DFT results

Crystal & Space group & Method & Absorption of a small sphere in water (400 to 700 nm) [μm²/μm³] & Absorption of a small sphere in water (700 to 1350 nm) [μm²/μm³] \\
\hline
Nb$_2$AlB$_6$ & P6/mmm & DFT-r2SCAN & 13 & 5.3 \\
Pd$_9$CuSb$_2$ & P4/mmm & DFT-r2SCAN & 14 & 3.2 \\
Fe$_5$Rh$_2$Pt & I4/mmm & DFT-r2SCAN & 13 & 5.1 \\
Sr$_2$Pd$_4$Sn$_3$Bi & P$\bar{4}$m2 & DFT-r2SCAN & 34 & 4.3 \\
FeNiAl$_2$ & Fm$\bar{3}$m & DFT-r2SCAN & 22 & 4.6 \\
CaAuGa$_3$ & Cmcm & DFT-r2SCAN & 16 & 5.7 \\
Y$_5$Rh$_4$Cu & P4/mmm & DFT-r2SCAN & 25 & 5.8 \\
cobalt digermanide & C2/m & DFT-r2SCAN & 8.4 & 4.1 \\
CaHf$_2$Pt$_2$ & I4/mmm & DFT-r2SCAN & 21 & 7.1 \\
VMo$_4$ & R$\bar{3}$m & DFT-r2SCAN & 9.6 & 3.8 \\
Zr$_6$RhSe$_2$ & P$\bar{6}$2m & DFT-r2SCAN & 14 & 3.7 \\
ScHf$_2$NbC$_4$ & P2/m & DFT-r2SCAN & 15 & 6.2 \\
Ba$_2$MgZn$_4$Sn$_3$ & P$\bar{4}$m2 & DFT-r2SCAN & 12 & 5.3 \\
ordered CaIn$_{0.8}$Ga$_{0.2}$ & P4/mmm & DFT-r2SCAN & 24 & 5.8 \\
V$_2$CrCo$_3$Ga$_2$ & Pn$\bar{3}$m & DFT-r2SCAN & 6.9 & 2.6 \\
La$_2$FeGa$_6$ & Fm$\bar{3}$m & DFT-r2SCAN & 12 & 4.7 \\